Calculated properties

When Ag₃Ga₃SiSe₈ [P4̄, no. 81] is calculated with r2SCAN+rVV10 shifted to the HSE06 gap, the theoretical E_onset − Eg is 0.14 eV, the E_onset (direct absorption, α = 10/μm) is 2.95 eV, the direct-transition absorption coefficient α(589 nm) is 0.22 per μm and the ideal solar cell efficiency for a 0.5 μm thick absorber with direct absorption only is 17.6 %.
We ran r2SCAN+rVV10 shifted to the HSE06 gap on RbGd2Ag3Te5 [Cmcm] and found that its theoretical E_onset − Eg is 0.30 eV, its E_onset (direct absorption, α = 10/μm) is 2.37 eV, its direct-transition absorption coefficient α(589 nm) is 4.6 per μm and its ideal solar cell efficiency for a 0.5 μm thick absorber with direct absorption only is 21.6 %.